Simulation summary

Na4ZnNp3N8 [R-3m]; r2SCAN shifted to the HSE06 gap; long-wavelength limit of the optical refractive index n_∞: 2.65; ε_∞: 7.01; refractive index at a wavelength of 589 nm: 2.92; long-wavelength Δn: 0.615; 589 nm birefringence: 0.814; photon energy at which the direct absorption coefficient reaches 1 μm⁻¹: 2.39 eV
Cs2CoTeO6 [C2/m]; r2SCAN+U shifted to the HSE06 gap; long-wavelength limit of the optical refractive index n_∞: 1.92; ε_∞: 3.68; refractive index at a wavelength of 589 nm: 2.01; long-wavelength Δn: 0.300; 589 nm birefringence: 0.376; V-number: 12
KUBr5 [C2/c]; r2SCAN+U shifted to the HSE06 gap; long-wavelength limit of the optical refractive index n_∞: 1.75; ε_∞: 3.05; refractive index at a wavelength of 589 nm: 1.79; long-wavelength Δn: 0.073; 589 nm birefringence: 0.086; V-number: 23
Y(OH)3 [R-3]; r2SCAN shifted to the HSE06 gap; long-wavelength limit of the optical refractive index n_∞: 1.63; ε_∞: 2.65; refractive index at a wavelength of 589 nm: 1.64; long-wavelength Δn: 0.003; 589 nm birefringence: 0.003; V-number: 62
Cs3BiF7 [Cm]; r2SCAN shifted to the HSE06 gap; long-wavelength limit of the optical refractive index n_∞: 1.55; ε_∞: 2.41; refractive index at a wavelength of 589 nm: 1.58; long-wavelength Δn: 0.018
Zr2ON2 [C2/m]; r2SCAN shifted to the HSE06 gap; long-wavelength limit of the optical refractive index n_∞: 2.56; ε_∞: 6.55; refractive index at a wavelength of 589 nm: 2.72; long-wavelength Δn: 0.468; 589 nm birefringence: 0.630; V-number: 11
Zn(NH3)2Se4 [P21]; r2SCAN+rVV10 shifted to the HSE06 gap; long-wavelength limit of the optical refractive index n_∞: 2.36; ε_∞: 5.55; refractive index at a wavelength of 589 nm: 2.72; long-wavelength Δn: 0.378; 589 nm birefringence: 0.647; photon energy at which the direct absorption coefficient reaches 1 μm⁻¹: 1.97 eV
CuFeRhO4 [C2221]; r2SCAN+U shifted to the HSE06 gap; long-wavelength limit of the optical refractive index n_∞: 2.84; ε_∞: 8.06; refractive index at a wavelength of 589 nm: 4.05; long-wavelength Δn: 0.110; 589 nm birefringence: 0.636; photon energy at which the direct absorption coefficient reaches 1 μm⁻¹: 2.11 eV
SrCuTeO5 [C2/c]; r2SCAN shifted to the HSE06 gap; long-wavelength limit of the optical refractive index n_∞: 1.95; ε_∞: 3.80; refractive index at a wavelength of 589 nm: 2.02; long-wavelength Δn: 0.127; 589 nm birefringence: 0.161; V-number: 14
AuV2O6 [Ibam]; r2SCAN+U shifted to the HSE06 gap; long-wavelength limit of the optical refractive index n_∞: 2.42; ε_∞: 5.84; long-wavelength Δn: 0.372; 589 nm birefringence: 1.861; photon energy at which the direct absorption coefficient reaches 1 μm⁻¹: 1.72 eV; theoretical onset–gap separation (E_onset − E_gap): 0.09 eV
Na2Mg2US6 [C2/m]; r2SCAN shifted to the HSE06 gap; long-wavelength limit of the optical refractive index n_∞: 2.31; ε_∞: 5.35; refractive index at a wavelength of 589 nm: 2.52; long-wavelength Δn: 0.187; 589 nm birefringence: 0.292; photon energy at which the direct absorption coefficient reaches 1 μm⁻¹: 2.63 eV
C15H13BrN2O [P2_1]; r2SCAN+rVV10 shifted to the HSE06 gap; long-wavelength limit of the optical refractive index n_∞: 1.80; ε_∞: 3.23; refractive index at a wavelength of 589 nm: 1.85; long-wavelength Δn: 0.192; 589 nm birefringence: 0.226; V-number: 19
Ag2UV2Se6 [C2/m]; r2SCAN shifted to the HSE06 gap; long-wavelength limit of the optical refractive index n_∞: 3.41; ε_∞: 11.6; refractive index at a wavelength of 589 nm: 2.94; long-wavelength Δn: 0.827; 589 nm birefringence: 0.181; photon energy at which the direct absorption coefficient reaches 1 μm⁻¹: 0.93 eV
Rb2UPuO6 [Fm-3m]; r2SCAN shifted to the HSE06 gap; long-wavelength limit of the optical refractive index n_∞: 2.07; ε_∞: 4.30; refractive index at a wavelength of 589 nm: 2.14; V-number: 19; photon energy at which the direct absorption coefficient reaches 1 μm⁻¹: 3.36 eV; theoretical onset–gap separation (E_onset − E_gap): 0.50 eV
LiLaSbH [P4/nmm]; r2SCAN shifted to the HSE06 gap; long-wavelength limit of the optical refractive index n_∞: 3.70; ε_∞: 13.7; refractive index at a wavelength of 589 nm: 4.28; long-wavelength Δn: 0.150; 589 nm birefringence: 0.657; photon energy at which the direct absorption coefficient reaches 1 μm⁻¹: 1.12 eV
AgMnBr3 [C2/m]; r2SCAN+U+rVV10 shifted to the HSE06 gap; long-wavelength limit of the optical refractive index n_∞: 2.02; ε_∞: 4.06; refractive index at a wavelength of 589 nm: 2.07; long-wavelength Δn: 0.054; 589 nm birefringence: 0.061; V-number: 24
PaNbMoO6 [P-31c]; r2SCAN+U shifted to the HSE06 gap; long-wavelength limit of the optical refractive index n_∞: 2.57; ε_∞: 6.61; refractive index at a wavelength of 589 nm: 2.40; long-wavelength Δn: 0.447; 589 nm birefringence: 0.676; photon energy at which the direct absorption coefficient reaches 1 μm⁻¹: 1.12 eV
K6O(SO4)2 [Fm-3m]; r2SCAN shifted to the HSE06 gap; long-wavelength limit of the optical refractive index n_∞: 1.53; ε_∞: 2.34; refractive index at a wavelength of 589 nm: 1.55; V-number: 36; photon energy at which the direct absorption coefficient reaches 1 μm⁻¹: 3.81 eV; theoretical onset–gap separation (E_onset − E_gap): 0.05 eV
AlPS4 [P-42c]; r2SCAN+rVV10 shifted to the HSE06 gap; long-wavelength limit of the optical refractive index n_∞: 2.12; ε_∞: 4.48; refractive index at a wavelength of 589 nm: 2.18; long-wavelength Δn: 0.056; 589 nm birefringence: 0.056; V-number: 24
InAlSb2 [P-4m2]; r2SCAN+rVV10 shifted to the HSE06 gap; long-wavelength limit of the optical refractive index n_∞: 3.39; ε_∞: 11.5; refractive index at a wavelength of 589 nm: 4.37; long-wavelength Δn: 0.005; 589 nm birefringence: 0.048; photon energy at which the direct absorption coefficient reaches 1 μm⁻¹: 1.36 eV
PuCl4 [Cmmm]; r2SCAN+rVV10 shifted to the HSE06 gap; long-wavelength limit of the optical refractive index n_∞: 1.94; ε_∞: 3.78; refractive index at a wavelength of 589 nm: 2.04; long-wavelength Δn: 0.294; 589 nm birefringence: 0.384; photon energy at which the direct absorption coefficient reaches 1 μm⁻¹: 2.71 eV
NpO2(SeO3) [P2_1/m]; r2SCAN+rVV10 shifted to the HSE06 gap; long-wavelength limit of the optical refractive index n_∞: 1.93; ε_∞: 3.73; refractive index at a wavelength of 589 nm: 1.97; long-wavelength Δn: 0.054; 589 nm birefringence: 0.070; V-number: 31
Ag(XeF2)2(PF6) [I4/mcm]; r2SCAN+rVV10 shifted to the HSE06 gap; long-wavelength limit of the optical refractive index n_∞: 1.86; ε_∞: 3.45; refractive index at a wavelength of 589 nm: 2.02; long-wavelength Δn: 0.195; 589 nm birefringence: 0.254; V-number: 5.2
K3Co2Cl2F5 [Imm2]; r2SCAN+U shifted to the HSE06 gap; long-wavelength limit of the optical refractive index n_∞: 1.57; ε_∞: 2.47; refractive index at a wavelength of 589 nm: 1.59; long-wavelength Δn: 0.036; 589 nm birefringence: 0.039; V-number: 60
CaMgBiI [R-3m]; r2SCAN+rVV10 shifted to the HSE06 gap; long-wavelength limit of the optical refractive index n_∞: 2.67; ε_∞: 7.13; refractive index at a wavelength of 589 nm: 3.11; long-wavelength Δn: 0.058; 589 nm birefringence: 0.214; photon energy at which the direct absorption coefficient reaches 1 μm⁻¹: 2.26 eV
Bi3GaSb2O11 [Pc]; r2SCAN shifted to the HSE06 gap + spin-orbit coupling; long-wavelength limit of the optical refractive index n_∞: 2.25; ε_∞: 5.05; refractive index at a wavelength of 589 nm: 2.32; long-wavelength Δn: 0.012; 589 nm birefringence: 0.015; V-number: 22
PI3 [P6_3]; r2SCAN+rVV10 shifted to the HSE06 gap; long-wavelength limit of the optical refractive index n_∞: 2.37; ε_∞: 5.61; refractive index at a wavelength of 589 nm: 2.60; long-wavelength Δn: 0.302; 589 nm birefringence: 0.359; photon energy at which the direct absorption coefficient reaches 1 μm⁻¹: 2.75 eV
CsNa2CeBr6 [R3]; r2SCAN+U shifted to the HSE06 gap; long-wavelength limit of the optical refractive index n_∞: 1.62; ε_∞: 2.62; refractive index at a wavelength of 589 nm: 1.64; long-wavelength Δn: 0.000; 589 nm birefringence: 0.000; V-number: 50
C17H13BrO2Se [P-1]; r2SCAN+rVV10 shifted to the HSE06 gap; long-wavelength limit of the optical refractive index n_∞: 1.90; ε_∞: 3.60; refractive index at a wavelength of 589 nm: 1.97; long-wavelength Δn: 0.272; 589 nm birefringence: 0.315; V-number: 17
RbCeSi2O6 [C2/c]; r2SCAN+U shifted to the HSE06 gap; long-wavelength limit of the optical refractive index n_∞: 1.65; ε_∞: 2.72; refractive index at a wavelength of 589 nm: 1.66; long-wavelength Δn: 0.045; 589 nm birefringence: 0.048; V-number: 72
CsTl2NbF8 [P2/m]; r2SCAN shifted to the HSE06 gap; long-wavelength limit of the optical refractive index n_∞: 1.61; ε_∞: 2.60; refractive index at a wavelength of 589 nm: 1.64; long-wavelength Δn: 0.043; 589 nm birefringence: 0.046; V-number: 29
SrMn6O11 [Cmc2_1]; r2SCAN+U shifted to the HSE06 gap; long-wavelength limit of the optical refractive index n_∞: 2.74; ε_∞: 7.49; refractive index at a wavelength of 589 nm: 4.01; long-wavelength Δn: 0.276; 589 nm birefringence: 0.970; photon energy at which the direct absorption coefficient reaches 1 μm⁻¹: 1.65 eV